[r2SCAN+rVV10 with HSE06 band edges] SrCu₂O₂(101) contacted by Sb(011̄5) (remark: this method failed a lab check: a barrier's change between two metals on one substrate): Schottky barrier height for electrons = 1.90 eV, Schottky barrier height for holes = 1.19 eV
[r2SCAN with HSE06 band edges] Si(111) covered by Er₃Si₅, with segregated In (remark: this method failed its lab check; 4f levels left out): Schottky barrier height for electrons = 0.65 eV, Schottky barrier height for holes = 0.47 eV
[r2SCAN+rVV10 with HSE06 band edges] La₄Ti₃O₁₂(0001) contacted by LaMg(111) (remark: this method failed a lab check: a barrier's change between two metals on one substrate): Schottky barrier height for electrons = 0.306 eV, Schottky barrier height for holes = 4.19 eV
[r2SCAN+rVV10 with HSE06 band edges] Fm-3m DyH2(111) on P-3m1 CaO2H2(0001) (remark: this method failed a lab check: a barrier's change between two metals on one substrate; 4f levels left out): Schottky barrier height for electrons = 0.827 eV, Schottky barrier height for holes = 5.32 eV
[r2SCAN with HSE06 band edges] SiGe(100) covered by Mg₅Ga₂ (remark: this method failed its lab check): Schottky barrier height for electrons = 0.49 eV, Schottky barrier height for holes = 0.54 eV
[HSE06] interstitial H at the WSi₂(110)/Si(111) interface, 1.95·10¹⁴ at./cm² (remark: another sort of site lies lower; a nearly equal site gives another shift; a lone dopant may differ; an idealized interface; the same calculation in r2SCAN failed its lab check): Schottky barrier height for electrons = 0.22 eV, φB,p = 0.94 eV
[r2SCAN+rVV10 with HSE06 band edges] HfSiO₄(100) contacted by TaP(101) (remark: this method failed a lab check: a barrier's change between two metals on one substrate): Schottky barrier height for electrons = 2.56 eV, Schottky barrier height for holes = 4.73 eV
[r2SCAN+rVV10 with HSE06 band edges] CaO(100) contacted by Yb(100) (remark: this method failed a lab check: a barrier's change between two metals on one substrate): Schottky barrier height for electrons = 0.47 eV, Schottky barrier height for holes = 4.85 eV
[r2SCAN+rVV10 with HSE06 band edges] KAuO₂(001) contacted by Ir(110), fit 4 (remark: this method failed a lab check: a barrier's change between two metals on one substrate): Schottky barrier height for electrons = 2.00 eV, Schottky barrier height for holes = 0.900 eV
[r2SCAN with HSE06 band edges] InP(100) covered by Cd (remark: this method failed a lab check: a barrier's change between two contacts on one III–V crystal; this method failed a lab check: a barrier's change between two nitrides or other such compounds on Si or Ge): Schottky barrier height for electrons = 0.70 eV, Schottky barrier height for holes = 0.63 eV
[r2SCAN with HSE06 band edges] Ga₂AsP(110) covered by Ho (remark: this method failed a lab check: a barrier's change between two contacts on one III–V crystal; this method failed a lab check: a barrier's change between two nitrides or other such compounds on Si or Ge; 4f levels left out): Schottky barrier height for electrons = 1.03 eV, Schottky barrier height for holes = 0.78 eV
[r2SCAN with HSE06 band edges] ZnO(0001̄) covered by NiAs₂ (remark: this method failed its lab check): Schottky barrier height for electrons = 0.27 eV, Schottky barrier height for holes = 2.23 eV
[r2SCAN with HSE06 band edges] 3C-SiC(110) covered by YCu₅ (remark: this method failed its lab check): Schottky barrier height for electrons = 0.76 eV, Schottky barrier height for holes = 1.46 eV
[r2SCAN+rVV10 with HSE06 band edges] IrAs₃(100) contacted by Ag(100) (remark: this method failed a lab check: a barrier's change between two metals on one substrate): Schottky barrier height for electrons = 0.995 eV, Schottky barrier height for holes = -0.267 eV
[r2SCAN with hybrid band edges] InGaAs₂ with an a-Hf₀.₇Nb₀.₃O₁.₈₄N₀.₂ overlayer (remark: a learned potential made the glass; this method failed its lab check): conduction-band edge of the insulator above that of the semiconductor = 1.902 eV, valence-band edge of the semiconductor above that of the insulator = 2.322 eV
[r2SCAN+rVV10 with HSE06 band edges] Li₂PdO₂(001) contacted by VIr₃(100) (remark: this method failed a lab check: a barrier's change between two metals on one substrate): Schottky barrier height for electrons = 1.12 eV, Schottky barrier height for holes = 2.12 eV
[r2SCAN+rVV10 with HSE06 band edges] Pm-3m TmIn3(110) on Pnma YScO3(100) (remark: this method failed a lab check: a barrier's change between two metals on one substrate; 4f levels left out): Schottky barrier height for electrons = 1.77 eV, Schottky barrier height for holes = 4.53 eV
[r2SCAN+rVV10 with HSE06 band edges] monolayer ZrSe₂ supported on Pd(100) (remark: this method failed a lab check: a barrier's change between two contacts, against spectra): Schottky barrier height for electrons = 0.42 eV, Schottky barrier height for holes = 0.623 eV
[r2SCAN+rVV10 with HSE06 band edges] Pt(111) in contact with rock salt-type MgO(001): Schottky barrier height for electrons = 4.34 eV
[r2SCAN+rVV10 with HSE06 band edges] Ta₂O₅(100) contacted by Tc(0001) (remark: this method failed a lab check: a barrier's change between two metals on one substrate): Schottky barrier height for electrons = 0.58 eV, Schottky barrier height for holes = 4.10 eV
[r2SCAN with HSE06 band edges] Ta3Au on Si(001) (remark: this method failed its lab check): Schottky barrier height for electrons = 0.27 eV, Schottky barrier height for holes = 0.85 eV
[r2SCAN+rVV10 with HSE06 band edges] NiAl(110) on LiTaO3(10−10) (lithium niobate structure): Schottky barrier height for electrons = 1.07 eV
[r2SCAN+rVV10 with HSE06 band edges] monolayer SnS₂ supported on RuO₂(110) (remark: this method failed a lab check: a barrier's change between two contacts, against spectra): Schottky barrier height for electrons = 0.641 eV, Schottky barrier height for holes = 1.82 eV
[r2SCAN+rVV10 with HSE06 band edges] Au(111) in contact with lithium niobate-type LiNbO₃(112̄0): Schottky barrier height for electrons = 1.40 eV
[r2SCAN with HSE06 band edges] YPt2 on AlN(000-1) (remark: this method failed its lab check): Schottky barrier height for electrons = 1.74 eV, Schottky barrier height for holes = 3.87 eV
[r2SCAN+rVV10 with HSE06 band edges] Fm-3m TaC(100) on P31c Si3N4(10-10) (remark: this method failed a lab check: a barrier's change between two metals on one substrate): Schottky barrier height for electrons = 3.44 eV, Schottky barrier height for holes = 2.71 eV
[r2SCAN+rVV10 with HSE06 band edges] monolayer GaTe supported on Cd(0001) (remark: this method failed a lab check: a barrier's change between two contacts, against spectra): Schottky barrier height for electrons = 0.329 eV, Schottky barrier height for holes = 1.794 eV
[r2SCAN+rVV10 with HSE06 band edges] Pd(111) in contact with In₂O₃(0001) (corundum type): Schottky barrier height for electrons = 0.68 eV
[r2SCAN+rVV10 with HSE06 band edges] AgGaTe₂(110) contacted by Co₂Si(100) (remark: this method failed a lab check: a barrier's change between two metals on one substrate): Schottky barrier height for electrons = 0.40 eV, Schottky barrier height for holes = 0.65 eV
[r2SCAN+rVV10 with HSE06 band edges] B₆As(011̄2) contacted by Ru₄Si₃(001) (remark: this method failed a lab check: a barrier's change between two metals on one substrate): Schottky barrier height for electrons = 1.36 eV, Schottky barrier height for holes = 2.03 eV
[r2SCAN+rVV10 with HSE06 band edges] monoclinic Al₂O₃(100) contacted by NbIr₃(110) (remark: this method failed a lab check: a barrier's change between two metals on one substrate): Schottky barrier height for electrons = 2.42 eV, Schottky barrier height for holes = 4.22 eV
[r2SCAN with HSE06 band edges] Sc3RuC4 on AlGaAs2(110) (remark: this method failed its lab check): Schottky barrier height for electrons = 0.50 eV, Schottky barrier height for holes = 1.24 eV